Calculated properties

r²SCAN with HSE06 band edges predicts that an arsenic-site vacancy (VAs) in InAl3As4 [P-43m] has a (3+/+) CTL above the VBM of 0.14 eV, a (3+/+) CTL below the CBM of 2.04 eV, a (+/0) CTL above the VBM of 1.19 eV, a (+/0) CTL below the CBM of 0.99 eV, a (0/-) CTL above the VBM of 1.32 eV and a (0/-) CTL below the CBM of 0.86 eV.

DFT-r2SCAN gives CuCoGeS4 [Imma] an energy above hull (E_hull) of 0.0 meV per atom, a cohesive energy of 3.95 eV atom⁻¹ and a mass per unit volume of 4.70 g/cc.

DFT-r2SCAN gives Eu(ClO4)3 [P63/m] an average Eu Bader charge of 2.28 e, an average Cl Bader charge of 3.46 e and an average O Bader charge of -1.05 e.

r²SCAN+rVV10 with HSE06 band edges gives a phosphorus substitutional on sulfur (PS) in RbDyS2 [R-3m] an emission FWHM at 300 K for electron capture in charge state 0 of 0.40 eV.

PET-OMat-S+D3(BJ) (machine-learned potential) predicts that InAlGa2TeSe3 [Cm] has a bulk modulus of 23 GPa.

r²SCAN+DMFT at 600 K predicts that RuO2 [I4/m] (double counting: following, bands: r2scan, kelvin: 600) has a magnetic-ion share of the DMFT DOS at the gap edge where that share is smaller (0 if gapless or if a wide band sets the gap) of 0.00 %.

DFT-HSE06 predicts that InPO4 [I41/amd] has a lowest zone-centre optic mode frequency (negative when imaginary) of 119.7 1/cm.

DFT-r2SCAN predicts that Mg2(PO4)Cl [Pna21] has an electron density-of-states effective mass of 0.43 m0, a conduction band effective density of states Nc at 300 K of 7.1e+18 cm⁻³, a gap to the next-higher conduction band of 1.27 eV, an effective mass of holes of 23 m0, a valence band DOS mass of 23 m0 and an effective density of states at the valence band edge at 300 K of 2.8e+21 cm⁻³.